Calculated properties

With PET-MAD-S 1.6 (machine-learned potential), we obtain for Cs2PdCdBr6 (space group I4/mmm) a unit cell volume of 665.4 Å³, a number of atoms in the cell of 20 and a volume per atom of 33.27 Å³.
With LDA, we obtain for W2SSe3 (space group P3m1) a unit cell volume of 113.0 Å³ and a number of formula units Z of 1.